Compound & Symmetry & Method & Result \\
\hline
Ti5WO13 & C2, #5 & hybrid DFT (HSE06) & unit-cell volume (Z = 4) 805.6 Å³; volume per atom 10.60 Å³ \\
B1 TiC & - & optB88-vdW & unit cell volume (8 atoms) 81.65 Å³; volume per atom 10.21 Å³ \\
KIr2O4 & P21/m, #11 & DFT (r2SCAN) & volume of the conventional unit cell (14 atoms) 209.2 Å³ \\
Nb6W2Mo & C2/m, #12 & DFT (r2SCAN) & volume of the conventional unit cell 308.5 Å³; number of atoms in the cell 18 \\
TaI5 & Pnma, #62 & rev-vdW-DF2 & conventional cell volume (Z = 8) 1838 Å³ \\
Co4AgZn5 & P4/mmm, #123 & DFT (PBEsol) & unit cell volume (Z = 1) 120.9 Å³ \\
Sc4TiB4N3 & P-3m1 & DFT (r2SCAN) & cell volume V (12 atoms) 123.6 Å³ \\
TaW2Ge & Ama2, #40 & DFT (r2SCAN) & unit cell volume (16 atoms) 252.0 Å³ \\
ZnO & F-43m & CHGNet 0.3.0 (machine-learned potential) & volume of the unit cell (Z = 4) 99.24 Å³ \\
Ru5CoNi & R3m, #160 & PET-OMat-S (machine-learned potential) & cell volume V (hexagonal axes, Z = 3) 275.9 Å³ \\
Tl2LiInCl6 & P4/mmm & PET-OMat-S (machine-learned potential) & unit cell volume 280.0 Å³; number of atoms in the cell 10 \\
La2CuAu3Pb4 & P-4m2 & DFT (PBEsol) & unit-cell volume (10 atoms) 250.0 Å³; volume per atom 25.00 Å³ \\
Ga2PSb & Cm, #8 & PBEsol+D3(BJ) & unit-cell volume 565.5 Å³; number of formula units Z 6 \\
Cd2Pd3O8 & C2/m & r2SCAN+U & conventional cell volume 322.7 Å³; number of formula units Z 2; volume per atom 12.41 Å³ \\
Li2I3 & R-3c, #167 & PET-MAD-S 1.6 (machine-learned potential) & unit-cell volume (hexagonal axes, Z = 6) 908.6 Å³; volume per atom 30.29 Å³ \\
Hf3Co2Si2Ge & Cmc21, #36 & SOGGA & unit cell volume 477.8 Å³; number of atoms in the cell 32; volume per atom 14.93 Å³ \\